Calculations on rock-salt LaAs in Fm-3m, No. 225 with MACE-MPA-0 (machine-learned potential) yield a unit cell volume (8 atoms) of 238.7 Å³. Calculations on orthorhombic Mg3ZnO4 in Cmmm, No. 65 with GGA-PBE yield a unit cell volume of 156.0 Å³ and a number of formula units Z of 2. Calculations on tetragonal KNaSe in P4/nmm, No. 129 with GAM yield a unit cell volume of 184.9 Å³ and a number of atoms in the cell of 6. With LDA, we obtain for SnSiO4 in C2 a unit cell volume (24 atoms) of 396.0 Å³. With MACE-MPA-0 (machine-learned potential), we obtain for orthorhombic Ag3Co in Imm2, No. 44 a unit cell volume of 131.4 Å³, a number of atoms in the cell of 8 and a volume per atom of 16.42 Å³. Calculations on monoclinic Sc5S2 in C2/c, No. 15 with LDA yield a unit cell volume (28 atoms) of 523.3 Å³ and a volume per atom of 18.69 Å³. With r²SCAN, we obtain for tetragonal Ti5VPd4 in P4/mmm, No. 123 a unit cell volume of 154.3 Å³ and a number of formula units Z of 1. Calculations on monoclinic Hf2ZrMoC4 in C2/m, No. 12 with GGA-PBE yield a unit cell volume of 192.3 Å³ and a number of formula units Z of 2. With r²SCAN, we obtain for SrCaBN2Cl in Pnma a unit cell volume of 436.8 Å³, a number of atoms in the cell of 24 and a volume per atom of 18.20 Å³. With BEEF-vdW, we obtain for rhombohedral PbInI3 in R-3, No. 148 a unit cell volume (hexagonal axes, Z = 6) of 1495 Å³. Calculations on Au in Fm-3m with r²SCAN yield a unit cell volume (4 atoms) of 70.29 Å³. Calculations on rhombohedral SnGeSb4Te8 in R-3m, No. 166 with LDA yield a unit cell volume (hexagonal axes) of 1280 Å³, a number of atoms in the cell of 42 and a volume per atom of 30.47 Å³. With SevenNet-0 (machine-learned potential), we obtain for orthorhombic TaNb2Mo3 in Pmma, No. 51 a unit cell volume of 203.9 Å³, a number of atoms in the cell of 12 and a volume per atom of 16.99 Å³. With r2SCAN+D3(BJ), we obtain for monoclinic C6H8N2O2 in P2_1/c, No. 14 a unit cell volume (Z = 2) of 304.0 Å³ and a volume per atom of 8.443 Å³. With HSEsol, we obtain for tetragonal LiZnAsSe4 in I-4, No. 82 a unit cell volume (Z = 2) of 351.4 Å³. Calculations on rhombohedral Sm with optB86b-vdW yield a unit cell volume (hexagonal axes, 9 atoms) of 291.4 Å³. With r²SCAN, we obtain for Ca5Mg2Rh9B2 in P-6m2 a unit cell volume of 302.6 Å³, a number of atoms in the cell of 18 and a volume per atom of 16.81 Å³. With r²SCAN, we obtain for monoclinic SiB4O8 in Cc, No. 9 a unit cell volume (52 atoms) of 469.6 Å³. With r²SCAN, we obtain for trigonal HfNbV2N4 in P3m1, No. 156 a unit cell volume (Z = 1) of 78.72 Å³. With SevenNet-l3i5 (machine-learned potential), we obtain for hexagonal PtAu15 in P-6m2, No. 187 a unit cell volume of 287.4 Å³, a number of formula units Z of 1 and a volume per atom of 17.96 Å³. Calculations on monoclinic CaIn4Sb2 in C2/m, No. 12 with r²SCAN yield a unit cell volume (14 atoms) of 384.2 Å³ and a volume per atom of 27.44 Å³. Calculations on Ga4BP4Sb in R3m with HSE12s yield a unit cell volume (hexagonal axes, 30 atoms) of 602.8 Å³ and a volume per atom of 20.09 Å³. Calculations on cubic SrSn3Sb4 in Pm-3m, No. 221 with GGA-PBE yield a unit cell volume (8 atoms) of 254.8 Å³. With r²SCAN, we obtain for tetragonal BaSrPb2O6 in I-42m, No. 121 a unit cell volume (20 atoms) of 305.2 Å³. Calculations on tetragonal CoSbO3 in P4/nmm, No. 129 with r2SCAN+U+rVV10 yield a unit cell volume (Z = 2) of 128.7 Å³ and a volume per atom of 12.87 Å³. Calculations on rhombohedral GaS in R-3m, No. 166 with rev-vdW-DF2 yield a unit cell volume (hexagonal axes) of 262.1 Å³ and a number of formula units Z of 6. Calculations on Ir2GeSb in P21/m with r²SCAN yield a unit cell volume of 138.7 Å³ and a number of formula units Z of 2. Calculations on Zr6CoIn2 in P-62m with r²SCAN yield a unit cell volume of 193.7 Å³ and a number of formula units Z of 1. With r²SCAN, we obtain for GaPO4 in C2 a unit cell volume of 608.8 Å³ and a number of formula units Z of 6. Calculations on triclinic Pd4Cu5Sb in P-1, No. 2 with r²SCAN yield a unit cell volume (Z = 1) of 138.6 Å³. Calculations on monoclinic Y8CoAgAu in Cm, No. 8 with r²SCAN yield a unit cell volume (Z = 2) of 585.5 Å³ and a volume per atom of 26.61 Å³. Calculations on orthorhombic TaNiB in Cmcm, No. 63 with r²SCAN yield a unit cell volume (12 atoms) of 131.8 Å³.